Ba2Zn3GaGe4 [No. 115] was studied in r²SCAN, where its ε2^inter(3 eV) equals 19 and its ε2^inter(5 eV) equals 7.3.